Computed values

compound  symmetry  method  result
Rb3Cl2Br  P-3m1  LDA  cell volume V 203.0 Å³; number of atoms in the cell 6
TaTe2  P-6m2  LDA  cell volume (Z = 4) 302.6 Å³; volume per atom 25.22 Å³